According to HSE06 with spin–orbit coupling, holes in In2Te3 in Imm2 has a S at carrier concentration 1e+18 cm⁻³ and T = 300 K of 465 μV/K, a S at carrier concentration 1e+19 cm⁻³ and T = 300 K of 278 μV/K, a S at carrier concentration 1e+20 cm⁻³ and T = 300 K of 128 μV/K and a S at carrier concentration 1e+21 cm⁻³ and T = 300 K of 21 μV/K.

According to r²SCAN with spin–orbit coupling, conduction electrons in SrCaTeSe in R3m, #160 has a S at carrier concentration 1e+18 cm⁻³ and T = 300 K of -490 μV/K, a S at carrier concentration 1e+19 cm⁻³ and T = 300 K of -294 μV/K, a S at carrier concentration 1e+20 cm⁻³ and T = 300 K of -120 μV/K and a S at carrier concentration 1e+21 cm⁻³ and T = 300 K of -30 μV/K.

According to HSE06 with spin–orbit coupling, electrons in Cu2CdGeTe2S2 in C2 has a S at carrier concentration 1e+18 cm⁻³ and T = 300 K of -240 μV/K, a S at carrier concentration 1e+19 cm⁻³ and T = 300 K of -91 μV/K and a S at carrier concentration 1e+20 cm⁻³ and T = 300 K of -62 μV/K.

At the HSE06 with spin–orbit coupling level, hole carriers in ZnAlAsS in R3m, #160 shows a S at carrier concentration 1e+18 cm⁻³ and T = 300 K of 413 μV/K, a S at carrier concentration 1e+19 cm⁻³ and T = 300 K of 226 μV/K, a S at carrier concentration 1e+20 cm⁻³ and T = 300 K of 100 μV/K and a S at carrier concentration 1e+21 cm⁻³ and T = 300 K of 42 μV/K.